{"compound": "As2HgS4", "space_group": "P1", "method": "DFT-r2SCAN", "cell volume [Å³]": 182.1, "number of atoms in the cell": 7}
{"compound": "Sc2GaAl3", "space_group": "R-3m", "method": "DFT-HSE06", "volume of the conventional unit cell (hexagonal axes) [Å³]": 320.7, "number of formula units Z": 3}
{"compound": "LaRhO3", "space_group": "Pnma", "method": "AM05", "unit-cell volume (Z = 4) [Å³]": 245.4}
{"compound": "CdGa2Se2Te2", "space_group": "C2", "method": "SCAN0", "cell volume (14 atoms) [Å³]": 405.1}
{"compound": "Ba2H3Hf2N3", "space_group": "P-4m2", "method": "PET-MAD-S 1.6 (machine-learned potential)", "unit cell volume [Å³]": 149.5, "number of atoms in the cell": 10}
{"compound": "YLu3S8", "space_group": "P1", "method": "DFT-PBEsol", "conventional cell volume [Å³]": 254.4, "number of formula units Z": 1}
{"compound": "I2KTl", "space_group": "R-3m", "method": "PET-OMat-S (machine-learned potential)", "unit cell volume (hexagonal axes) [Å³]": 551.9, "number of formula units Z": 3}
{"compound": "LiO2Cl", "space_group": "Cmcm", "method": "SevenNet-l3i5 (machine-learned potential)", "unit cell volume (16 atoms) [Å³]": 247.3}
{"compound": "CoGe2LaMn", "space_group": "I-4m2", "method": "PET-OMat-S (machine-learned potential)", "remark": "not the ground state", "cell volume [Å³]": 180.3, "number of formula units Z": 2}
{"compound": "Cd4Se3Te", "space_group": "P3m1", "method": "Stillinger-Weber (force field)", "unit cell volume [Å³]": 233.3, "number of formula units Z": 1}
{"compound": "Ag2PdY3", "space_group": "C2/m", "method": "MACE-MPA-0 (machine-learned potential)", "unit cell volume (Z = 2) [Å³]": 282.1}
{"compound": "Hg2Cr2O8·H2O", "space_group": "C2/c", "method": "r2SCAN+rVV10", "cell volume V [Å³]": 753.0, "number of formula units Z": 4}
{"compound": "AsIn4P3", "space_group": "P3m1", "method": "SevenNet-l3i5+D3(BJ) (machine-learned potential)", "unit cell volume [Å³]": 210.5, "number of formula units Z": 1, "volume per atom [Å³]": 26.32}
{"compound": "Ru3Ti", "space_group": "Pm-3m", "method": "MS-PBEl", "cell volume V (Z = 1) [Å³]": 56.08}
{"compound": "CaCu5-type Cu5La", "method": "DFT-PBE", "unit cell volume [Å³]": 95.17, "number of formula units Z": 1}
{"compound": "hcp Cu", "space_group": "P63/mmc", "method": "GFN1-xTB (tight binding)", "volume of the unit cell [Å³]": 28.01, "number of atoms in the cell": 2}
{"compound": "NNbRu", "space_group": "P4/nmm", "method": "DFT-PBE", "volume of the unit cell (6 atoms) [Å³]": 77.30, "volume per atom [Å³]": 12.88}
{"compound": "Na2Mg(CO3)2", "space_group": "R-3", "method": "SCAN", "unit cell volume (hexagonal axes, 33 atoms) [Å³]": 335.9}
{"compound": "Sc2Ag", "space_group": "I4/mmm", "method": "MACE-MPA-0 (machine-learned potential)", "unit-cell volume (Z = 2) [Å³]": 134.0}
{"compound": "Co2PdPt", "space_group": "C2/m", "method": "DFT-PBEsol", "volume of the unit cell [Å³]": 103.1, "number of atoms in the cell": 8}
{"compound": "CoNi2Al3", "space_group": "P-3m1", "method": "MEAM (force field)", "volume of the conventional unit cell [Å³]": 71.81, "number of atoms in the cell": 6}
{"compound": "In4NP3", "space_group": "Cm", "method": "PET-OMat-S (machine-learned potential)", "unit cell volume (Z = 2) [Å³]": 376.2}
{"compound": "Ba2Co3O8", "space_group": "I-42m", "method": "DFT-HSE06", "volume of the unit cell [Å³]": 922.0, "number of formula units Z": 4, "volume per atom [Å³]": 17.73}
{"compound": "ScInN2", "space_group": "C2", "method": "SevenNet-0 (machine-learned potential)", "unit cell volume (32 atoms) [Å³]": 391.8}